When N substituting for O in NaYPO₄F [#12] (Wyckoff 8j, x = 0.19, y = 0.32, z = 0.65) is calculated with r2SCAN with HSE06 band edges, the (+/2+) charge transition level above the VBM is 1.23 eV, the (+/2+) charge transition level below the CBM is 6.29 eV, the (0/+) charge transition level above the VBM is 1.30 eV and the (0/+) charge transition level below the CBM is 6.22 eV.

When RhRbF₆ [#148] is calculated with r2SCAN shifted to the HSE06 gap, the calculated E_onset − E_g is 0.04 eV, the absorption threshold for vertical transitions at α = 10 μm⁻¹ is 2.09 eV and the ideal PCE at 0.5 μm absorber thickness (direct transitions only) is 7.2 %.

When SnO₅S [#62] is calculated with DFT-HSE06, the net magnetic moment μ is 0.00 μ_B/atom.

When CrGeWO6 [P42nm] is calculated with r2SCAN+U, the net magnetic moment μ is 0.00 μ_B/atom.